PET-OMat-S (machine-learned potential) run on In2Ag4Cu2Au (Cm) finished: volume of the conventional unit cell = 314.8 Å³, number of atoms in the cell = 18, volume per atom = 17.49 Å³
Stillinger-Weber (force field) run on ZnCd4SeTe4 (R3m) finished: volume of the conventional unit cell (hexagonal axes) = 944.2 Å³, number of formula units Z = 3